Simulation summary

When CdSe(110) (F-43m) with a TaB(010) (Cmcm) overlayer is calculated with r2SCAN+rVV10 with HSE06 band edges (remark: this method failed a lab check: a barrier's change between two metals on one substrate), the n-type SBH is -0.23 eV and the p-type SBH is 1.62 eV.

When the a-Y₂O₃/InAs interface is calculated with r2SCAN with hybrid band edges (remark: a learned potential made the glass; this method failed its lab check), the ΔEc (Y₂O₃ relative to InAs) is 2.838 eV and the ΔEv (hole barrier) is 2.389 eV.

When CdZnTe₂(100) (P-4m2) [zincblende (110)] with an IrO₂(100) (P4₂/mnm) overlayer, coincidence cell 2 is calculated with r2SCAN+rVV10 with HSE06 band edges (remark: this method failed a lab check: a barrier's change between two metals on one substrate), the n-type SBH is 1.27 eV and the p-type SBH is 0.261 eV.

We ran r2SCAN+rVV10 with HSE06 band edges on Cu₃TaS₄(100) (P-43m) with a Cu(100) (Fm-3m) overlayer, coincidence cell 2 (remark: this method failed a lab check: a barrier's change between two metals on one substrate) and found that its n-type SBH is 0.837 eV and its p-type SBH is 2.01 eV.

When a ZrGe₂/InAs(110) stack is calculated with r2SCAN with HSE06 band edges (remark: this method failed a lab check: a barrier's change between two contacts on one III–V crystal; this method failed a lab check: a barrier's change between two nitrides or other such compounds on Si or Ge), the n-type SBH is -0.42 eV and the p-type SBH is 0.66 eV.

When a V₃Ir/diamond(110) stack is calculated with r2SCAN with HSE06 band edges (remark: this method failed its lab check), the n-type SBH is 4.13 eV and the p-type SBH is 1.17 eV.

When the a-Tb₀.₆Hf₀.₄O₁.₇/GaN interface is calculated with r2SCAN with hybrid band edges (remark: a learned potential made the glass; this method failed a lab check: barrier for electrons; 4f levels left out), the ΔEc (Tb₀.₆Hf₀.₄O₁.₇ relative to GaN) is 1.519 eV.

We ran r2SCAN+rVV10 with HSE06 band edges on CdAs₂(100) (I4₁22) with a Cd(0001) (P6₃/mmc) overlayer (remark: this method failed a lab check: a barrier's change between two metals on one substrate) and found that its n-type SBH is 0.0753 eV and its p-type SBH is 0.834 eV.

We ran r2SCAN+rVV10 with HSE06 band edges on Fm-3m Fe3Si(111) on R-3m RbTmS2(0001) (remark: this method failed a lab check: a barrier's change between two metals on one substrate; 4f levels left out) and found that its n-type SBH is 2.92 eV and its p-type SBH is 0.263 eV.

When MgTiO₃(0001) (R-3) with a PtSn₂(111) (Fm-3m) overlayer is calculated with r2SCAN+rVV10 with HSE06 band edges (remark: this method failed a lab check: a barrier's change between two metals on one substrate), the n-type SBH is 1.36 eV and the p-type SBH is 3.91 eV.

We ran r2SCAN+rVV10 with HSE06 band edges on monolayer MoSSe (Se side down) on TiTe2 (remark: this method failed a lab check: a barrier's change between two contacts, against spectra) and found that its n-type SBH is 1.304 eV and its p-type SBH is 0.643 eV.

When a NbSn₂/Si(100) stack is calculated with r2SCAN with HSE06 band edges (remark: this method failed its lab check), the n-type SBH is 0.28 eV and the p-type SBH is 0.84 eV.